DFT results

Q: What does PBEsol give for LiY3Te4 (I4/mmm)?
A: The unit-cell volume (16 atoms) is 442.7 Å³.

Task: estimate the r²SCAN result for Cs2SrMnBr6 (P-3m1).
Answer: unit cell volume 385.6 Å³ and number of formula units Z 1

Q: What does r²SCAN give for BaCa4O5 (R-3m)?
A: The cell volume (hexagonal axes) is 453.0 Å³ and the number of formula units Z is 3.

Q: What does MACE-MPA-0 (machine-learned potential) give for GaInTe2 (P4/mmm)?
A: The volume of the unit cell is 114.0 Å³, the number of atoms in the cell is 4 and the volume per atom is 28.49 Å³.

Task: estimate the PET-OMat-S (machine-learned potential) result for In3Ga4P3As4 (R3m).
Answer: cell volume V (hexagonal axes) 1048 Å³, number of formula units Z 3 and volume per atom 24.96 Å³

Task: estimate the PET-MAD-S 1.6 (machine-learned potential) result for Al5InN6 (Cm).
Answer: volume of the unit cell 268.7 Å³ and number of atoms in the cell 24

Task: estimate the PBEsol result for Ba2Sr3Pd (Immm).
Answer: unit cell volume (Z = 2) 567.7 Å³

Q: What does r²SCAN+rVV10 give for C7H11MnN5O7 (P-1)?
A: The cell volume V (62 atoms) is 581.6 Å³.